Simulation summary

Compound  Space group  Case  Functional  Remark  Result
AgAuCuSn  P2_1/m  (001) slab, thickness t = 10.4 Å  r2SCAN+SOC  doubtful: it includes the strain energy of another functional's geometry  specific surface energy 0.58 J/m²
Ba5SrS6  C2/m  300 K  r2SCAN+rVV10  -  lattice thermal conductivity κ_L 4.8 W/m·K; phonon thermal conductivity of the isotopically pure crystal 4.8 W/m·K; lattice thermal conductivity κ_L for 100 nm grains 2.5 W/m·K; lattice thermal diffusivity (D_lat) 3.9 mm²/s; isochoric volumetric heat capacity 1.25 MJ/(m³ K); heat-capacity-weighted relative anharmonic linewidth (% of phonon frequency) 2.2